Formula	Symmetry	Method	Result
YLuV2O8	I-4	r2SCAN+D3(BJ)-ATM	volume of the conventional unit cell (24 atoms) 275.5 Å³
Sc8BiSbTe6	Immm	r2SCAN	unit cell volume (Z = 2) 826.5 Å³